Computed values

OFR2 predicts that B2 IrAl has a unit cell volume (2 atoms) of 26.71 Å³.
DFT (PBEsol) gives La2ReO5 in I4/m a unit cell volume of 472.1 Å³ and a number of formula units Z of 4.
DFT (PBEsol) predicts that Zr5Sb3Se in P6_3/mcm has a unit cell volume of 375.5 Å³ and a number of formula units Z of 2.
DFT (PBEsol) predicts that Sn2Si3 in Cm has a unit cell volume of 503.2 Å³ and a number of atoms in the cell of 20.
PET-OMat-S (machine-learned potential) gives Sb4SSe5 in C2/m a unit cell volume (20 atoms) of 594.6 Å³.
r²SCAN+rVV10 predicts that TaNb2MoCo2 in Fmm2 has a unit cell volume of 356.3 Å³ and a number of formula units Z of 4.
DFT (r2SCAN) predicts that Ag5InSn in P4/mmm has a unit cell volume of 141.6 Å³, a number of atoms in the cell of 7 and a volume per atom of 20.23 Å³.
DFT (r2SCAN) gives MgNiPt4Zn4 in P4/m a unit cell volume (Z = 1) of 139.3 Å³.
DFT (PBEsol) predicts that PtIn5 in I4/mcm has a unit cell volume of 542.9 Å³ and a number of formula units Z of 4.
DFT (PBEsol) gives Li2NiIn in F-43m a unit cell volume of 229.2 Å³ and a number of formula units Z of 4.
PBE+D3(BJ) gives InGaS3 in R3c a unit cell volume (hexagonal axes, 30 atoms) of 601.3 Å³.
TPSS predicts that CsCl-type RbBr in Pm-3m has a unit cell volume of 73.94 Å³ and a number of formula units Z of 1.
DFT (r2SCAN) predicts that Li3Co2Ga4 in P-3m1 has a unit cell volume of 113.9 Å³ and a number of atoms in the cell of 9.
DFT (PBEsol) gives K4TeO5 in P-1 a unit cell volume (Z = 2) of 333.6 Å³.
DFT (LDA) predicts that K4AuCl3 in Pm-3m has a unit cell volume of 233.9 Å³, a number of formula units Z of 1 and a volume per atom of 29.24 Å³.
SevenNet-l3i5 (machine-learned potential) predicts that Nb8Mn3Fe5 in Pm-3m has a unit cell volume (16 atoms) of 230.1 Å³.
WC predicts that GeSi3 in P3m1 has a unit cell volume of 84.03 Å³ and a number of atoms in the cell of 4.
SevenNet-l3i5+D3(BJ) (machine-learned potential) gives H4MgCdO4 in C2/m a unit cell volume of 180.7 Å³ and a number of formula units Z of 2.
SCAN+rVV10 predicts that GeSi5 in Imm2 has a unit cell volume (Z = 2) of 243.2 Å³.
r²SCAN+rVV10 predicts that As9F in P3 has a unit cell volume (30 atoms) of 1091 Å³ and a volume per atom of 36.37 Å³.
DFT (PBEsol) gives VRu5Co4 in P4/mmm a unit cell volume of 122.5 Å³ and a number of atoms in the cell of 10.
optB88-vdW predicts that CaGeTe2 in P1 has a unit cell volume (4 atoms) of 126.1 Å³.
vdW-DF gives zinc blende SiGe a unit cell volume of 187.4 Å³ and a number of formula units Z of 4.
DFT (PBEsol) gives CaTaNO2 in I4/mcm a unit cell volume of 241.5 Å³ and a number of atoms in the cell of 20.
r²SCAN+D3(BJ) predicts that C8H6N2O2Te4 in P-1 has a unit cell volume of 321.1 Å³ and a number of formula units Z of 1.
rev-vdW-DF2 gives HfMoSe3Te in P3m1 a unit cell volume of 146.4 Å³ and a number of formula units Z of 1.
AM05 gives K2AgVSe4 in Fddd a unit cell volume of 1864 Å³, a number of formula units Z of 8 and a volume per atom of 29.13 Å³.
DFT (PBE) predicts that face-centered cubic copper has a unit cell volume (4 atoms) of 48.02 Å³.
DFT (r2SCAN) predicts that YCu2GaAl in P4/nmm has a unit cell volume of 169.1 Å³ and a number of formula units Z of 2.
r²SCAN+rVV10 predicts that Cs4SnSiSe6 in Cm has a unit cell volume of 906.7 Å³, a number of formula units Z of 2 and a volume per atom of 37.78 Å³.
DFT (r2SCAN) predicts that LaNi5Ge3 in Cmcm has a unit cell volume (36 atoms) of 534.6 Å³.
DFT (r2SCAN) gives NbMo7 in C2/m a unit cell volume (Z = 2) of 255.7 Å³ and a volume per atom of 15.98 Å³.